First-principles data

SrRh2B2N (I4/mmm), 10 GPa / HSE / lowest optical phonon at the zone centre (negative if imaginary) 137.5 cm⁻¹
RbNaPa2S5 (I4/mcm) / HSE / calculated band gap 0.8 eV
BaAg3In4 (P4/mmm) / r²SCAN / width of hyperbolic range 0.00 eV / mean interband ε2 from 800 to 2500 nm 40
Cu2ZrSe2S (C2/m) / r2SCAN with spin–orbit coupling (remark: The undoped crystal's own electrons and holes change the coefficient by 10 μV/K or more up to 10¹⁸ per cm³ at 600 K and up to 10¹⁹ at 900 K, and the second set's often at heavier doping and lower temperature too. Those values hang on the gap, and on giving electrons and holes the same relaxation time. r2SCAN usually makes a gap too narrow) / undoped conductivity over relaxation time (300 K) 1.1e-05 ×10¹⁸ per Ω m s / undoped conductivity over relaxation time (600 K) 0.014 ×10¹⁸ per Ω m s / undoped conductivity over relaxation time (900 K) 0.20 ×10¹⁸ per Ω m s
BaB2SiTe6 (P1) / HLE17 / calculated smallest direct gap 1.916 eV
non-crystalline Si0.13C0.58N0.06H0.23 (mass density 2.253 g cm⁻³) / r2SCAN+rVV10 (remark: a learned potential made the glass) / Cahill-Pohl minimum thermal conductivity at 300 K 1.7 W/(m K) / Cahill-Pohl minimum thermal conductivity at high temperature 2.8 W/(m K) / longitudinal speed of sound 9.93 km/s / transverse speed of sound 5.66 km/s
Ca3Ac2Sb3O14 (C2/m) / r²SCAN / nearest neighbours (Sb–O) 1.94 Å / nearest neighbours (Ca–O) 2.23 Å / nearest neighbours (Ac–O) 2.39 Å
Sr2Zr3O8 (C2/m) / r²SCAN / rms displacement along one axis at 298 K (Sr) 0.081 Å / rms displacement along one axis at 298 K (Zr) 0.071 Å / rms displacement along one axis at 298 K (O) 0.084 Å